## Sr2Rh4Sn3As (P-4m2)
DFT (r2SCAN) results
mean Bader charge (Sr): 1.42 e
mean Bader charge (Rh): -0.83 e
mean Bader charge (Sn): 0.28 e
mean Bader charge (As): -0.38 e

## Hf₂TaZn₆ (P6/mmm)
DFT (r2SCAN) results
mean Bader charge (Hf): 1.32 e
mean Bader charge (Ta): 0.86 e
mean Bader charge (Zn): -0.58 e

## LaHfAuAs₃ (P2₁/m)
DFT (r2SCAN) results
mean Bader charge (La): 1.67 e
mean Bader charge (Hf): 1.84 e
mean Bader charge (Au): -0.44 e
mean Bader charge (As): -1.02 e

## Ca₂Cu₄SnSb₃ (P4̄m2)
DFT (r2SCAN) results
mean Bader charge (Ca): 1.44 e
mean Bader charge (Cu): -0.19 e
mean Bader charge (Sn): -0.07 e
mean Bader charge (Sb): -0.68 e

## VPt₉Sn₂ (P4/mmm)
DFT (r2SCAN) results
mean Bader charge (V): 1.45 e
mean Bader charge (Pt): -0.43 e
mean Bader charge (Sn): 1.22 e

## SrRh₃Si₂ (Imma)
DFT (r2SCAN) results
mean Bader charge (Sr): 1.38 e
mean Bader charge (Rh): -0.85 e
mean Bader charge (Si): 0.58 e

## Au2GaSn8 (C2/m)
DFT (r2SCAN) results
mean Bader charge (Au): -0.95 e
mean Bader charge (Ga): -0.16 e
mean Bader charge (Sn): 0.26 e

## C₁₅H₁₄O₆ (P2₁)
r2SCAN+rVV10 results
mean Bader charge (C): 0.37 e
mean Bader charge (H): 0.08 e
mean Bader charge (O): -1.11 e

## Cu5AuGe (Cmmm)
DFT (r2SCAN) results
mean Bader charge (Cu): 0.12 e
mean Bader charge (Au): -0.57 e
mean Bader charge (Ge): -0.04 e

## K3PuP2S8 (P21/c)
r2SCAN+rVV10 results
mean Bader charge (K): 0.85 e
mean Bader charge (Pu): 1.84 e
mean Bader charge (P): 1.68 e
mean Bader charge (S): -0.97 e

## Cs2Sn2Sb2Te (C2/m)
r2SCAN+rVV10 results
mean Bader charge (Cs): 0.76 e
mean Bader charge (Sn): 0.34 e
mean Bader charge (Sb): -0.68 e
mean Bader charge (Te): -0.83 e

## Nb₆O (C2/m)
DFT (r2SCAN) results
mean Bader charge (Nb): 0.23 e
mean Bader charge (O): -1.39 e

## orthorhombic tungsten hexafluoride
r2SCAN+rVV10 results
mean Bader charge (W): 3.51 e
mean Bader charge (F): -0.58 e

## Ag₄Br₅Cl₂ (P1̄)
r2SCAN+rVV10 results
mean Bader charge (Ag): 0.67 e
mean Bader charge (Br): -0.35 e
mean Bader charge (Cl): -0.45 e

## sodium dithionate (Na₂S₂O₆) (P3̄1m)
DFT (r2SCAN) results
mean Bader charge (Na): 0.90 e
mean Bader charge (S): 3.32 e
mean Bader charge (O): -1.41 e

## Fe₂NiCu (Pmmm)
DFT (r2SCAN) results
mean Bader charge (Fe): 0.29 e
mean Bader charge (Ni): -0.32 e
mean Bader charge (Cu): -0.25 e

## V₂Te₂O₇F₂ (P1̄)
r2SCAN+U+rVV10 results
mean Bader charge (V): 2.17 e
mean Bader charge (Te): 2.56 e
mean Bader charge (O): -1.13 e
mean Bader charge (F): -0.76 e

## EuCoSiN (P4/nmm)
DFT (r2SCAN) results
mean Bader charge (Eu): 1.59 e
mean Bader charge (Co): -0.63 e
mean Bader charge (Si): 1.09 e
mean Bader charge (N): -2.04 e

## Li₂SrZrCl₈ (P1̄)
r2SCAN+rVV10 results
mean Bader charge (Li): 0.90 e
mean Bader charge (Sr): 1.65 e
mean Bader charge (Zr): 2.46 e
mean Bader charge (Cl): -0.74 e

## ferric arsenate (FeAsO₄) (P3₁21)
r2SCAN+U results
mean Bader charge (Fe): 1.95 e
mean Bader charge (As): 2.89 e
mean Bader charge (O): -1.21 e

## LaFeSi₂ (P1̄)
DFT (r2SCAN) results
mean Bader charge (La): 1.44 e
mean Bader charge (Fe): -0.21 e
mean Bader charge (Si): -0.62 e

## molybdenum trioxide (MoO₃) (R3c)
DFT (r2SCAN) results
mean Bader charge (Mo): 2.88 e
mean Bader charge (O): -0.96 e

## Ge₃Te₂Se (Pmmn)
r2SCAN+rVV10 results
mean Bader charge (Ge): 0.52 e
mean Bader charge (Te): -0.43 e
mean Bader charge (Se): -0.69 e

## beta-BaHf(PO₄)₂
DFT (r2SCAN) results
mean Bader charge (Ba): 1.72 e
mean Bader charge (Hf): 2.85 e
mean Bader charge (P): 3.90 e
mean Bader charge (O): -1.55 e